Simulation summary

Formula & Space group & Theory & Remark & Magnetic moment [μB per formula unit] \\
\hline
Li4UO5 & I4/m & HSE06 & - & 0.00 \\
Pd₄Th₃ & R3̄ & r2SCAN+rVV10 & - & 0.00 \\
SrBeSi & P-6m2 & r2SCAN & - & 0.00 \\
Al₄CoPtRh₂ & R3̄m & PBEsol & - & 0.96 \\
Ruddlesden–Popper Al₂Nd₂O₇Sr & - & r2SCAN+rVV10 & 4f moments left out & 0.00 \\
rutile O₂V & - & PBEsol & - & 0.99 \\
ZnTiSb2O6 & Pc & r2SCAN+rVV10 & - & 0.00 \\
antiperovskite Ca₃OPb & Pm3̄m & r2SCAN & - & 0.00 \\
AlBi₃Cl₄Te & R3̄m & r2SCAN+rVV10 & - & 0.00 \\
Cu2CdSnO4 & P-3m1 & r2SCAN & another spin order may be lower & 0.56 \\
CaLi₄P₂ & R3̄m & HSE06 & - & 0.00 \\
CuO₂Pd & Pmna & r2SCAN & - & 0.00 \\